crystal & symmetry & method & result \\
\hline
WHfN2 & P-6, hexagonal & SevenNet-l3i5 (machine-learned potential) & volume of the unit cell (12 atoms) 141.8 Å³ \\
W2TaTi & P4/mmm, tetragonal & DFT-LDA & volume of the unit cell 62.90 Å³; number of formula units Z 1 \\
MgZn2-type Mg2Ba & - & PET-MAD-S 1.6 (machine-learned potential) & volume of the unit cell (12 atoms) 414.7 Å³ \\
Yb8Ge3Sb5 & I4/mmm, tetragonal & r2SCAN+rVV10 & volume of the unit cell 1686 Å³; number of formula units Z 4; volume per atom 26.35 Å³ \\
SnMgSe2 & P-3m1, trigonal & vdW-DF3-opt2 & volume of the unit cell 96.81 Å³; number of formula units Z 1 \\
CdHg2Zn2Te5 & R3m & hybrid DFT (HSE06) & volume of the unit cell (hexagonal axes, 30 atoms) 982.6 Å³ \\
Bi2Ba6SbAs & P21/c, monoclinic & r2SCAN+rVV10 & volume of the unit cell 932.8 Å³; number of formula units Z 2 \\
SrTiNb2N5 & Cmcm & DFT (r2SCAN) & volume of the unit cell (Z = 4) 427.3 Å³ \\
GaAl4P2As3 & I-4m2 & DFT-LDA & volume of the unit cell 426.1 Å³; number of atoms in the cell 20; volume per atom 21.31 Å³ \\
Ni2BaSb2 & I4/mmm, tetragonal & DFT (r2SCAN) & volume of the unit cell 229.5 Å³; number of atoms in the cell 10 \\
GaAl3In6P4As6 & Pm, monoclinic & MACE-MPA-0 (machine-learned potential) & volume of the unit cell 516.5 Å³; number of atoms in the cell 20; volume per atom 25.83 Å³ \\
Mn2CuCrO4F4 & Immm, orthorhombic & r2SCAN+rVV10 & volume of the unit cell (Z = 2) 253.0 Å³; volume per atom 10.54 Å³ \\
Hf2PdCu2 & I4/mmm & HSE03 & volume of the unit cell (Z = 2) 165.2 Å³ \\
PtPdS2 & Pmm2, orthorhombic & MACE-MPA-0 (machine-learned potential) & volume of the unit cell 230.4 Å³; number of atoms in the cell 12 \\
Na & P63/mmc, hexagonal & DFT (PBEsol) & volume of the unit cell (2 atoms) 72.70 Å³ \\
MoCu2O4 & I41/a, tetragonal & r2SCAN+U & volume of the unit cell (28 atoms) 532.8 Å³ \\
Ga3AlO6 & R3 & MACE-MPA-0+D3(BJ) (machine-learned potential) & volume of the unit cell (hexagonal axes) 284.1 Å³; number of formula units Z 3 \\
SnZr2Ba3O9 & P-3m1, trigonal & SevenNet-l3i5 (machine-learned potential) & volume of the unit cell 227.0 Å³; number of atoms in the cell 15 \\
CuAl & P-6m2, hexagonal & DFT (PBE) & volume of the unit cell (Z = 1) 27.53 Å³; volume per atom 13.76 Å³ \\
PtLa2Si2 & C2/m, monoclinic & DFT (r2SCAN) & volume of the unit cell (20 atoms) 474.6 Å³ \\
RbKCs2Te6 & Cm, monoclinic & hybrid DFT (HSE06) & volume of the unit cell (20 atoms) 882.9 Å³ \\
Rh2ThGe2 & I4/mmm, tetragonal & DFT (r2SCAN) & volume of the unit cell 181.1 Å³; number of atoms in the cell 10; volume per atom 18.11 Å³ \\
GeSbSe & Pnna & r2SCAN+D4 & volume of the unit cell (Z = 8) 720.2 Å³ \\
Mg5Si & P-62m, hexagonal & PET-MAD-S 1.6 (machine-learned potential) & volume of the unit cell 123.3 Å³; number of formula units Z 1; volume per atom 20.56 Å³ \\